compound & symmetry & case & method & remark & result \\
\hline
orthorhombic HgAgNaBr$_4$ & Imma & - & r2SCAN+rVV10 & - & occupation n_4d per Ag atom 9.9; centroid of the occupied Ag 4d PDOS (E$_{VBM}$ = 0) -2.09 eV; occupation n_5d per Hg atom 10; centroid of the occupied Hg 5d PDOS (E$_{VBM}$ = 0) -6.23 eV; occupation n_4p per Br atom 5.6; centroid of the occupied Br 4p PDOS (E$_{VBM}$ = 0) -2.17 eV \\
amorphous Ge46S54 & - & - & r2SCAN+rVV10 & a learned potential made the glass & mean Born effective charge of germanium 2.18 e; mean Born effective charge of sulfur -1.86 e \\
orthorhombic Sn$_2$PtIr & Pmma & - & r²SCAN & - & stiffness matrix element C$_{11}$ 307 GPa; stiffness matrix element C$_{12}$ 109 GPa; stiffness matrix element C$_{13}$ 110 GPa; stiffness matrix element C$_{22}$ 202 GPa; stiffness matrix element C$_{23}$ 141 GPa; stiffness matrix element C$_{33}$ 200 GPa \\
La2MgAu3Ge4 & P-4m2 & - & r²SCAN & - & Re ε$_r$ at 633 nm wavelength 3.5; imaginary part of the relative permittivity at 633 nm 21 \\
La2OSBr2 & Pmc21 & - & r2SCAN+rVV10 shifted to the HSE06 gap & - & refractive index along the a axis at 589 nm 2.22; n (E ∥ b, λ = 589 nm) 2.14; c-axis refractive index at 589 nm 2.21 \\
orthorhombic ZnRu$_2$B & Cmcm & - & r²SCAN & - & interband imaginary permittivity ε″ at 3 eV 17; interband imaginary permittivity ε″ at 5 eV 9.5 \\
monoclinic NbAlBaO$_5$ & C2/c & Er incorporated on the Ba sublattice, in the growth that favours it most & r2SCAN with HSE06 band edges & further charges may be stable & formation energy at the VBM for charge state +1 -3.35 eV; formation energy at the VBM for charge state 0 0.51 eV \\
tetragonal Ga$_5$RuNi$_4$ & P4/mmm & - & r²SCAN & - & Ni 3d projected DOS at the Fermi level (states/eV per Ni atom) 0.55; Ru 4d projected DOS at the Fermi level (states/eV per Ru atom) 0.76; Ga 4s projected DOS at the Fermi level (states/eV per Ga atom) 0.033; Ga 4p projected DOS at the Fermi level (states/eV per Ga atom) 0.21 \\
rhombohedral CoSr$_3$NaO$_6$ & R$\bar{3}$c & - & r2SCAN+U & - & absolute value of eQV_zz/h at the strontium nucleus 66.6 MHz; highest NQR transition frequency for Sr 11.0 MHz; electric field gradient V$_{zz}$ at Co -17.2 ×10²¹ V/m²; Co quadrupolar asymmetry parameter η$_Q$ 0.00; absolute value of eQV_zz/h at the cobalt nucleus 174 MHz; highest NQR transition frequency for Co 37.4 MHz \\
monoclinic InK$_2$TlCl$_4$ & P2/m & - & GGA-PBEsol & - & G$_{VRH}$ 8.28 GPa; VRH Young's modulus 21.93 GPa; Poisson's ratio (Hill) 0.324; polycrystalline longitudinal sound velocity 2.967 km/s; transverse wave speed c$_T$ in a polycrystalline solid 1.515 km/s \\
cubic IrRbCs$_2$O$_6$ & Fm$\bar{3}$m & - & HSE & - & calculated E$_g$^dir 1.515 eV \\
tetragonal TlAgCs$_2$Cl$_4$F$_2$ & I4/mmm & - & r²SCAN & doubtful & hole effective mass (harmonic mean over directions) 0.666 m0 \\
GaSn2 & C2/m & - & r²SCAN & - & width of the energy range where the principal components of Re ε differ in sign 0.00 eV; average interband contribution to Im(ε) in the 800–2500 nm range 57 \\
scheelite LuNbO4 & I41/a & Nb on Lu's site & r2SCAN with HSE06 band edges & further charges may be stable & photoluminescence linewidth at 300 K for recombination of a valence-band hole with the defect in charge state +1 0.62 eV \\
rhombohedral Pb$_2$Ir$_3$Co$_3$Ca$_4$ & R$\bar{3}$m & +3% biaxial strain in the (0001) plane & vdW-DF & - & magnetic moment per atom 0.31 Bohr magnetons per atom \\
orthorhombic Pd$_5$Re & Cmmm & +2.4% biaxial strain in the (001) plane & r2SCAN+SOC & - & calculated band gap E$_g$ 0.00 eV \\